Calculated properties

At the r2SCAN meta-GGA level, Si4GeSn3 (Cm) shows a unit cell volume of 409.3 Å³, a number of formula units Z of 2 and a volume per atom of 25.58 Å³. At the rev-vdW-DF2 level, monoclinic BaSrTl4S4 (P2/m, No. 10) shows a unit cell volume of 303.4 Å³ and a number of formula units Z of 1. According to HSE06 hybrid DFT, HfIrPtNi (Pmmm) (remark: doubtful: the cells may be in different spin or electronic states, so their differences needn't come from the stated change) has a unit cell volume of 59.92 Å³ and a number of formula units Z of 1. At the AM05 level, cubic lanthanum scandate shows a unit cell volume of 65.58 Å³, a number of atoms in the cell of 5 and a volume per atom of 13.12 Å³. At the DFT (PBE) level, hexagonal CuTlO2 (P6_3/mmc, No. 194) shows a unit cell volume of 128.9 Å³ and a number of atoms in the cell of 8. At the rSCAN level, alpha-aluminum shows a unit cell volume (4 atoms) of 63.82 Å³. According to DFT (PBEsol), tetragonal Zr2Ti2SnSb (I4mm, No. 107) has a unit cell volume (12 atoms) of 241.5 Å³. At the r2SCAN+rVV10 level, orthorhombic KAgCa2Cl6 (Cmcm, No. 63) shows a unit cell volume (40 atoms) of 1061 Å³. According to rVV10, MoReS2Te2 (Cm) has a unit cell volume of 538.1 Å³ and a number of formula units Z of 4. At the DFT (PBEsol) level, Cu3Au-type PdCu3 shows a unit cell volume (Z = 1) of 48.76 Å³ and a volume per atom of 12.19 Å³. At the DFT (PBE) level, tetragonal La3Si (I4/mmm, No. 139) shows a unit cell volume (8 atoms) of 230.0 Å³. At the r2SCAN meta-GGA level, AgTaNb2W4 (C2/m) shows a unit cell volume (16 atoms) of 267.6 Å³. At the TM level, Au4Ag2In3 (C2/m) (remark: doubtful: it relaxed to a cell whose proportions differ from the given one's by over 8%) shows a unit cell volume of 337.7 Å³ and a number of atoms in the cell of 18. At the PBE+D3(BJ) level, monoclinic W4S3Se5 (Cm, No. 8) shows a unit cell volume (24 atoms) of 455.0 Å³. According to SevenNet-l3i5 (machine-learned potential), orthorhombic strontium chloride (SrCl2) (Pnnm, No. 58) (remark: doubtful) has a unit cell volume of 205.7 Å³ and a number of atoms in the cell of 6. According to DFT (PBE), tetragonal LaZn2GaAs (P4/nmm, No. 129) has a unit cell volume of 205.4 Å³ and a number of atoms in the cell of 10.